Computed values

Ra2Pd2CuTl (Cm) | DFT-r2SCAN | unit cell volume: 342.8 Å³ | number of atoms in the cell: 12
zinc-blende AlAs (F-43m) | GFN1-xTB (tight binding) | unit cell volume: 173.5 Å³ | number of atoms in the cell: 8 | volume per atom: 21.69 Å³
Ga4Hf3 (Cmcm, No. 63) | DFT-r2SCAN | cell volume (Z = 4): 499.8 Å³ | volume per atom: 17.85 Å³
hexagonal CuS | PET-MAD (a learned potential that was trained on r²SCAN), at its own relaxed structure and not DFT's | cell volume V: 201.5 Å³ | number of atoms in the cell: 12
Ge5S2Se3 (R-3m, No. 166) | SevenNet-0 (machine-learned potential) | conventional cell volume (hexagonal axes): 659.8 Å³ | number of formula units Z: 3 | volume per atom: 21.99 Å³
zinc-blende TaN (F-43m) | SevenNet-0 (machine-learned potential) | volume of the unit cell: 108.0 Å³ | number of formula units Z: 4 | volume per atom: 13.50 Å³
Zn3Cd2Te5 (I-4m2, No. 119) | MACE-MPA-0 (machine-learned potential) | unit-cell volume: 649.6 Å³ | number of formula units Z: 2 | volume per atom: 32.48 Å³
ScV4Cu3O12 (C2/m) | PBE+U | conventional cell volume (40 atoms): 402.8 Å³
hexagonal close-packed Ni | DFT-PBEsol | cell volume: 20.83 Å³ | number of atoms in the cell: 2
GeNb2GaSb2 (P-4m2) | DFT-HSE06 | cell volume: 113.0 Å³ | number of formula units Z: 1
CuAgS6 (C2/m, No. 12) | r²SCAN+D4 | unit cell volume: 338.3 Å³ | number of atoms in the cell: 16 | volume per atom: 21.14 Å³
Cs2FeCl6 (Fm-3m) | r²SCAN+U+rVV10 | cell volume V: 1018 Å³ | number of formula units Z: 4
MgSrOS (Cmcm, No. 63) | DFT-r2SCAN | unit-cell volume (Z = 4): 294.7 Å³ | volume per atom: 18.42 Å³
Ni3NaO6 (C2/m, No. 12) | DFT-r2SCAN | volume of the unit cell (Z = 2): 229.2 Å³
W4KO12 (Im-3m, No. 229) | DFT-r2SCAN | volume of the unit cell: 448.8 Å³ | number of formula units Z: 2 | volume per atom: 13.20 Å³
Ni12Mg2P7 (P-3, No. 147) | DFT-r2SCAN | volume of the conventional unit cell: 248.4 Å³ | number of formula units Z: 1 | volume per atom: 11.83 Å³